## SnSiO3 (space group R-3)
DFT-PBEsol results
elastic Debye temperature θD: 395.9 K